1. VSe₄ (C2/c): r2SCAN+rVV10 (remark: without LO-TO splitting) highest zone-center phonon 343 cm-1
2. Ti₃Te₄ (C2/m), (31-3) face, terminated by 2 Te (out of TiTe₄) over Ti: r2SCAN+rVV10 work function 4.52 eV
3. bilayer with GeH on top of WSe₂: HSE06 with r2SCAN's spin-orbit shift calculated lower sheet's gap 1.72 eV, calculated upper sheet's gap 1.95 eV
4. Ba₄AsSe₂Cl (P2/m): DFT-r2SCAN lowest optical phonon at the zone centre (negative if imaginary) 51.49 cm⁻¹
5. AsF₅ (arsenic pentafluoride) (I4/m), fluorine vacancy: DD-RSH-CAM (remark: By its imaginary polar vibration the perfect crystal would distort at 0 K, and these numbers are for the undistorted form) transition level above valence band (+1/-1) 7.62 eV, transition level below conduction band (+1/-1) 3.81 eV
6. Ba₂Zr₇O₁₆ (R-3): DFT-HSE06 calculated least direct gap 5.66 eV, calculated band gap with spin-orbit coupling 5.43 eV
7. ZrTiN (C2/m): DFT (LDA) density of states within about 0.4 eV of the Fermi level 0.792 states/eV per atom
8. NaScTe4 (P4/nbm): r2SCAN+rVV10 nearest neighbours (Te–Te) 2.80 Å, nearest neighbours (Sc–Te) 3.08 Å, nearest neighbours (Na–Te) 3.33 Å
9. C₁₅H₂₀O₄ (P2₁): r2SCAN+rVV10 energy above hull 131 meV/atom, cohesive energy 4.75 eV/atom, density 1.33 g/cm³
10. rutile SnO2 (P42/mnm), +1% biaxial strain in the (100) plane: DFT-r2SCAN energy relative to the unstrained cell 2.000 meV/atom, mean in-plane stress, positive in tension 2.834 GPa
11. RbCaH3 (Pm-3m): DFT-r2SCAN (remark: without LO-TO splitting) highest zone-center phonon 1125 cm-1
12. a-Fe₅₁Co₁₂B₂₆P₁₁: DFT-r2SCAN (remark: a learned potential made the glass; this method failed its lab check) vibrational thermal conductivity at 300 K 0.79 W/(m K)
13. ZrHg₂Sb (I-4m2): PET-OMAD-S (machine-learned potential) elastic constant C44 31.45 GPa, Poisson's ratio (Hill average) 0.348, longitudinal speed of sound in a polycrystal 3.333 km/s, transverse speed of sound in a polycrystal 1.609 km/s, elastic Debye temperature 193.4 K
14. Pd₃Pt (I4/mmm): DFT-r2SCAN mean Bader charge (Pd) 0.07 e, mean Bader charge (Pt) -0.21 e
15. Ag₂Al₂TeSe₃ (C2), (001) face, terminated by Ag over Te, from the bulk band edges: r2SCAN+rVV10 surface ionization energy 5.60 eV
16. stannite-type Cu₂CdGeTe₄, +2.4% biaxial strain parallel to (001): DFT-r2SCAN energy relative to the unstrained cell 5.841 meV/atom, mean in-plane stress, positive in tension 1.369 GPa
17. Sr9As4S15 (R3m): r2SCAN+rVV10 mean Bader basin volume (Sr) 18.9 Å³, mean Bader basin volume (As) 20.6 Å³, mean Bader basin volume (S) 31.0 Å³
18. Ba5Au4Zn (P4/mmm): DFT-r2SCAN states at the Fermi level per eV per atom of its element (Ba 5d) 1.06, states at the Fermi level per eV per atom of its element (Au 5d) 0.054, states at the Fermi level per eV per atom of its element (Zn 3d) 0.007
19. CaCuP2O7 (P21/c), neutral O vacancy, site 4e at 0.5 0.65 0.15, O-rich: DFT-r2SCAN unrelaxed formation energy 4.79 eV, change of net moment 0.0 μB
20. NiFeTeO₆ (P4₂nm), calculated at 300 K: r2SCAN+U frequency below which heat is carried (50%) 92 cm-1, frequency below which heat is carried (90%) 204 cm-1
21. Mg3RhBi (Pm): DFT-r2SCAN absorption of a small sphere in water (400 to 700 nm) 17 μm²/μm³, absorption of a small sphere in water (700 to 1350 nm) 4.9 μm²/μm³
22. Ca₂NbN₃ (Cmc2₁): DFT-r2SCAN electron mass (along c) 0.78 m_e, electron mass (along a) 2.0 m_e, electron mass (along b) 2.1 m_e
23. melt-quenched amorphous 65HfO₂·25PbO·10SiO₂: r2SCAN+rVV10 (remark: a learned potential made the glass) harmonic heat capacity (100 K) 0.124 J/(g K), harmonic heat capacity (150 K) 0.175 J/(g K), harmonic heat capacity (200 K) 0.214 J/(g K), harmonic heat capacity (250 K) 0.243 J/(g K), harmonic heat capacity (300 K) 0.265 J/(g K), harmonic heat capacity (400 K) 0.293 J/(g K)
24. Y₂Cu₂In₃ (C2/m): DFT-r2SCAN shear modulus 42.2 GPa, Young's modulus 107 GPa, Poisson ratio 0.27, density 7.21 g/cm³, hydrostatic bulk modulus 79.2 GPa, universal anisotropy index 0.36
25. Mg₅Se₄S (Immm), magnesium vacancy, at (0, 0, 0), Wyckoff 2a: r2SCAN with HSE06 band edges (remark: further charges may be stable) transition level above valence band (+2/-1) 0.33 eV, transition level below conduction band (+2/-1) 2.36 eV, transition level above valence band (-1/-2) 0.52 eV, transition level below conduction band (-1/-2) 2.17 eV
26. LaB₃O₆ (lanthanum metaborate) (C2/c), boron vacancy, 4e site (0, 0.78, 0.25): r2SCAN with HSE06 band edges (remark: further charges may be stable) transition level above valence band (+3/+2) 0.56 eV, transition level below conduction band (+3/+2) 6.83 eV, transition level above valence band (+2/+1) 0.66 eV, transition level below conduction band (+2/+1) 6.74 eV, transition level above valence band (-2/-3) 3.09 eV, transition level below conduction band (-2/-3) 4.30 eV
27. P-4m2 AlInAs2(001) [zincblende (100)] on I-42d MgSiAs2(001), fit 2: r2SCAN+rVV10 shortest distance across 2.37 Å
28. Cu(C₄H₄N₂)(SCN) (P2₁): r2SCAN+rVV10 and r2SCAN largest shear thickness coupling k2 4.7 %, largest clamped film e31f 0.12 C/m², largest harvesting figure 0.37 GPa
29. BeZnTe₂ (Cm): DFT-PBEsol static dielectric constant 10.1
30. VTiCN (R3m), at 5 GPa: GFN1-xTB (tight binding) lowest optical phonon at the zone centre (negative if imaginary) 191.4 cm⁻¹
31. Y2RuRhZn (Imm2): DFT-r2SCAN unscreened plasma energy of free electrons 3.74 eV, least unscreened plasma energy over polarisations 3.62 eV, lowest plasmon 12.47 eV, sunlight absorbed by an opaque piece 44 %, daylight through a 10 nm film 29 %, width of hyperbolic range 0.00 eV
32. RbNaS (P4/nmm): r2SCAN+rVV10 shifted to the HSE06 gap refractive index at long wavelengths 1.86, electronic permittivity 3.44, refractive index at 589 nm 1.92, birefringence at long wavelengths 0.025, birefringence at 589 nm 0.029, Abbe number 17